{"formula": "high-temperature Tl3PbBr5", "xc": "r²SCAN shifted to the HSE06 gap with spin–orbit coupling", "onset of direct absorption at 1 per μm [eV]": 2.99, "calculated onset above band gap [eV]": 0.11, "onset of direct absorption at 10 per μm [eV]": 3.28, "direct absorption at 589 nm [per μm]": 0.00, "efficiency of an ideal solar cell 0.5 μm thick by direct absorption [%]": 4.8}
{"formula": "CrVCl4", "sg": "C2/c, No. 15", "xc": "r²SCAN+U shifted to the HSE06 gap", "onset of direct absorption at 1 per μm [eV]": 3.24, "calculated onset above band gap [eV]": 0.07, "onset of direct absorption at 10 per μm [eV]": 5.79, "direct absorption at 589 nm [per μm]": 0.00, "efficiency of an ideal solar cell 0.5 μm thick by direct absorption [%]": 2.4}
{"formula": "C10H8Br2N2Pd", "sg": "C2/c", "xc": "r²SCAN+rVV10 shifted to the HSE06 gap", "onset of direct absorption at 1 per μm [eV]": 3.15, "calculated onset above band gap [eV]": 0.08, "onset of direct absorption at 10 per μm [eV]": 3.32, "direct absorption at 589 nm [per μm]": 0.00, "efficiency of an ideal solar cell 0.5 μm thick by direct absorption [%]": 3.1}
{"formula": "NaLi4AuO4", "sg": "C2/m", "xc": "r²SCAN shifted to the HSE06 gap", "onset of direct absorption at 1 per μm [eV]": 3.83, "calculated onset above band gap [eV]": 0.40, "onset of direct absorption at 10 per μm [eV]": 4.32, "direct absorption at 589 nm [per μm]": 0.00, "efficiency of an ideal solar cell 0.5 μm thick by direct absorption [%]": 0.5}
{"formula": "C7H15NO4", "sg": "P21", "xc": "r²SCAN+rVV10 shifted to the HSE06 gap", "onset of direct absorption at 1 per μm [eV]": 7.24, "calculated onset above band gap [eV]": 0.02, "onset of direct absorption at 10 per μm [eV]": 7.90, "direct absorption at 589 nm [per μm]": 0.00, "efficiency of an ideal solar cell 0.5 μm thick by direct absorption [%]": 0.0}
{"formula": "AgBe4SbO7", "sg": "P6_3mc, No. 186", "xc": "r²SCAN shifted to the HSE06 gap", "onset of direct absorption at 1 per μm [eV]": 5.29, "calculated onset above band gap [eV]": 1.03, "onset of direct absorption at 10 per μm [eV]": 6.00, "direct absorption at 589 nm [per μm]": 0.00, "efficiency of an ideal solar cell 0.5 μm thick by direct absorption [%]": 0.0}
{"formula": "NaTcCl4", "sg": "P-1", "xc": "r²SCAN+rVV10 shifted to the HSE06 gap", "onset of direct absorption at 1 per μm [eV]": 3.00, "calculated onset above band gap [eV]": 0.05, "onset of direct absorption at 10 per μm [eV]": 3.01, "direct absorption at 589 nm [per μm]": 0.00, "efficiency of an ideal solar cell 0.5 μm thick by direct absorption [%]": 4.3}
{"formula": "C11H15N3OS", "sg": "P-1", "xc": "r²SCAN+rVV10 shifted to the HSE06 gap", "onset of direct absorption at 1 per μm [eV]": 3.81, "calculated onset above band gap [eV]": 0.08, "onset of direct absorption at 10 per μm [eV]": 3.85, "direct absorption at 589 nm [per μm]": 0.00, "efficiency of an ideal solar cell 0.5 μm thick by direct absorption [%]": 0.3}
{"formula": "Cs2CeP2S7", "sg": "C2, No. 5", "xc": "r²SCAN+rVV10 shifted to the HSE06 gap", "onset of direct absorption at 1 per μm [eV]": 4.51, "calculated onset above band gap [eV]": 1.19, "onset of direct absorption at 10 per μm [eV]": 5.48, "direct absorption at 589 nm [per μm]": 0.00, "efficiency of an ideal solar cell 0.5 μm thick by direct absorption [%]": 0.5}
{"formula": "C14H10N8S2", "sg": "P-1, No. 2", "xc": "r²SCAN+rVV10 shifted to the HSE06 gap", "onset of direct absorption at 1 per μm [eV]": 4.01, "calculated onset above band gap [eV]": 0.14, "onset of direct absorption at 10 per μm [eV]": 4.72, "direct absorption at 589 nm [per μm]": 0.00, "efficiency of an ideal solar cell 0.5 μm thick by direct absorption [%]": 0.0}
{"formula": "KMgRhCl6", "sg": "P312, No. 149", "xc": "r²SCAN+rVV10 shifted to the HSE06 gap", "onset of direct absorption at 1 per μm [eV]": 3.64, "calculated onset above band gap [eV]": 0.06, "onset of direct absorption at 10 per μm [eV]": 3.73, "direct absorption at 589 nm [per μm]": 0.00, "efficiency of an ideal solar cell 0.5 μm thick by direct absorption [%]": 0.7}
{"formula": "C12H8CdN8S2", "sg": "P-1, No. 2", "xc": "r²SCAN+rVV10 shifted to the HSE06 gap", "onset of direct absorption at 1 per μm [eV]": 4.55, "calculated onset above band gap [eV]": 0.29, "onset of direct absorption at 10 per μm [eV]": 4.74, "direct absorption at 589 nm [per μm]": 0.00, "efficiency of an ideal solar cell 0.5 μm thick by direct absorption [%]": 0.0}
{"formula": "RbSrCdBr5", "sg": "C2/c", "xc": "r²SCAN+rVV10 shifted to the HSE06 gap", "onset of direct absorption at 1 per μm [eV]": 4.67, "calculated onset above band gap [eV]": 0.07, "onset of direct absorption at 10 per μm [eV]": 5.29, "direct absorption at 589 nm [per μm]": 0.00, "efficiency of an ideal solar cell 0.5 μm thick by direct absorption [%]": 0.0}
{"formula": "Ge2S5", "sg": "P-1", "xc": "r²SCAN+rVV10 shifted to the HSE06 gap", "onset of direct absorption at 1 per μm [eV]": 3.19, "calculated onset above band gap [eV]": 0.21, "onset of direct absorption at 10 per μm [eV]": 3.55, "direct absorption at 589 nm [per μm]": 0.00, "efficiency of an ideal solar cell 0.5 μm thick by direct absorption [%]": 2.7}
{"formula": "AuNbF10", "sg": "P-1", "xc": "r²SCAN+rVV10 shifted to the HSE06 gap", "onset of direct absorption at 1 per μm [eV]": 4.18, "calculated onset above band gap [eV]": 0.24, "onset of direct absorption at 10 per μm [eV]": 5.23, "direct absorption at 589 nm [per μm]": 0.00, "efficiency of an ideal solar cell 0.5 μm thick by direct absorption [%]": 0.0}
{"formula": "NaLa(CO3)2", "sg": "Pmc2_1, No. 26", "xc": "r²SCAN shifted to the HSE06 gap", "onset of direct absorption at 1 per μm [eV]": 6.97, "calculated onset above band gap [eV]": 0.34, "onset of direct absorption at 10 per μm [eV]": 7.33, "direct absorption at 589 nm [per μm]": 0.00, "efficiency of an ideal solar cell 0.5 μm thick by direct absorption [%]": 0.0}
{"formula": "C8H12B2N4O5", "sg": "P21212", "xc": "r²SCAN+rVV10 shifted to the HSE06 gap", "onset of direct absorption at 1 per μm [eV]": 5.14, "calculated onset above band gap [eV]": 0.30, "onset of direct absorption at 10 per μm [eV]": 5.83, "direct absorption at 589 nm [per μm]": 0.00, "efficiency of an ideal solar cell 0.5 μm thick by direct absorption [%]": 0.0}
{"formula": "C8H12O4", "sg": "P-1, No. 2", "xc": "r²SCAN+rVV10 shifted to the HSE06 gap", "onset of direct absorption at 1 per μm [eV]": 6.22, "calculated onset above band gap [eV]": 0.06, "onset of direct absorption at 10 per μm [eV]": 7.61, "direct absorption at 589 nm [per μm]": 0.00, "efficiency of an ideal solar cell 0.5 μm thick by direct absorption [%]": 0.0}
{"formula": "Rb4As2O7", "sg": "C2, No. 5", "xc": "r²SCAN shifted to the HSE06 gap", "onset of direct absorption at 1 per μm [eV]": 6.12, "calculated onset above band gap [eV]": 0.67, "onset of direct absorption at 10 per μm [eV]": 6.59, "direct absorption at 589 nm [per μm]": 0.00, "efficiency of an ideal solar cell 0.5 μm thick by direct absorption [%]": 0.0}
{"formula": "CaFeZrNbO7", "sg": "C2/c", "xc": "r²SCAN+U shifted to the HSE06 gap", "onset of direct absorption at 1 per μm [eV]": 3.57, "calculated onset above band gap [eV]": 0.05, "onset of direct absorption at 10 per μm [eV]": 4.56, "direct absorption at 589 nm [per μm]": 0.00, "efficiency of an ideal solar cell 0.5 μm thick by direct absorption [%]": 0.8}
{"formula": "Na2TlBiCl6", "sg": "R3, No. 146", "xc": "r²SCAN+rVV10 shifted to the HSE06 gap", "onset of direct absorption at 1 per μm [eV]": 4.69, "calculated onset above band gap [eV]": 0.13, "onset of direct absorption at 10 per μm [eV]": 4.73, "direct absorption at 589 nm [per μm]": 0.00, "efficiency of an ideal solar cell 0.5 μm thick by direct absorption [%]": 0.0}
{"formula": "Rb5NdO4", "sg": "Pmmn", "xc": "r²SCAN+rVV10 shifted to the HSE06 gap", "remark": "4f levels left out", "onset of direct absorption at 1 per μm [eV]": 4.00, "calculated onset above band gap [eV]": 1.03, "onset of direct absorption at 10 per μm [eV]": 4.54, "direct absorption at 589 nm [per μm]": 0.00, "efficiency of an ideal solar cell 0.5 μm thick by direct absorption [%]": 0.6}
{"formula": "K3NdSm2Se6", "sg": "C2/m", "xc": "r²SCAN+rVV10 shifted to the HSE06 gap", "remark": "4f levels left out", "onset of direct absorption at 1 per μm [eV]": 3.28, "calculated onset above band gap [eV]": 0.65, "onset of direct absorption at 10 per μm [eV]": 3.40, "direct absorption at 589 nm [per μm]": 0.00, "efficiency of an ideal solar cell 0.5 μm thick by direct absorption [%]": 1.9}
{"formula": "KNa4CuO2Se", "sg": "P4/mmm", "xc": "r²SCAN shifted to the HSE06 gap", "onset of direct absorption at 1 per μm [eV]": 3.13, "calculated onset above band gap [eV]": 0.32, "onset of direct absorption at 10 per μm [eV]": 4.23, "direct absorption at 589 nm [per μm]": 0.00, "efficiency of an ideal solar cell 0.5 μm thick by direct absorption [%]": 3.3}
{"formula": "Ba2ZnF6", "sg": "I4/mmm", "xc": "r²SCAN shifted to the HSE06 gap", "onset of direct absorption at 1 per μm [eV]": 8.16, "calculated onset above band gap [eV]": 0.82, "onset of direct absorption at 10 per μm [eV]": 8.49, "direct absorption at 589 nm [per μm]": 0.00, "efficiency of an ideal solar cell 0.5 μm thick by direct absorption [%]": 0.0}
{"formula": "Ca5Si2N6", "sg": "C2/c, No. 15", "xc": "r²SCAN shifted to the HSE06 gap", "onset of direct absorption at 1 per μm [eV]": 3.54, "calculated onset above band gap [eV]": 0.20, "onset of direct absorption at 10 per μm [eV]": 4.24, "direct absorption at 589 nm [per μm]": 0.00, "efficiency of an ideal solar cell 0.5 μm thick by direct absorption [%]": 1.0}
{"formula": "C4H14Cl4HgN2", "sg": "P2_1/c, No. 14", "xc": "r²SCAN+rVV10 shifted to the HSE06 gap", "onset of direct absorption at 1 per μm [eV]": 4.34, "calculated onset above band gap [eV]": 0.96, "onset of direct absorption at 10 per μm [eV]": 4.41, "direct absorption at 589 nm [per μm]": 0.00, "efficiency of an ideal solar cell 0.5 μm thick by direct absorption [%]": 0.0}
{"formula": "RbCaZrF7", "sg": "Cmcm, No. 63", "xc": "r²SCAN shifted to the HSE06 gap", "onset of direct absorption at 1 per μm [eV]": 9.29, "calculated onset above band gap [eV]": 0.84, "onset of direct absorption at 10 per μm [eV]": 9.35, "direct absorption at 589 nm [per μm]": 0.00, "efficiency of an ideal solar cell 0.5 μm thick by direct absorption [%]": 0.0}
{"formula": "MnC4H4O4·4H2O", "sg": "P-1, No. 2", "xc": "r²SCAN+U+rVV10 shifted to the HSE06 gap", "onset of direct absorption at 1 per μm [eV]": 5.69, "calculated onset above band gap [eV]": 0.35, "onset of direct absorption at 10 per μm [eV]": 5.98, "direct absorption at 589 nm [per μm]": 0.00, "efficiency of an ideal solar cell 0.5 μm thick by direct absorption [%]": 0.0}
{"formula": "Rb2CuCl2F2", "sg": "Immm, No. 71", "xc": "r²SCAN shifted to the HSE06 gap", "onset of direct absorption at 1 per μm [eV]": 3.69, "calculated onset above band gap [eV]": 0.11, "onset of direct absorption at 10 per μm [eV]": 4.51, "direct absorption at 589 nm [per μm]": 0.00, "efficiency of an ideal solar cell 0.5 μm thick by direct absorption [%]": 0.5}
{"formula": "CsNS2O4F2", "sg": "P2_1/c, No. 14", "xc": "r²SCAN shifted to the HSE06 gap", "onset of direct absorption at 1 per μm [eV]": 8.13, "calculated onset above band gap [eV]": 0.49, "onset of direct absorption at 10 per μm [eV]": 8.18, "direct absorption at 589 nm [per μm]": 0.00, "efficiency of an ideal solar cell 0.5 μm thick by direct absorption [%]": 0.0}
{"formula": "FeSnSbO6", "sg": "P42nm", "xc": "r²SCAN+U shifted to the HSE06 gap", "onset of direct absorption at 1 per μm [eV]": 3.94, "calculated onset above band gap [eV]": 0.34, "onset of direct absorption at 10 per μm [eV]": 4.17, "direct absorption at 589 nm [per μm]": 0.00, "efficiency of an ideal solar cell 0.5 μm thick by direct absorption [%]": 0.1}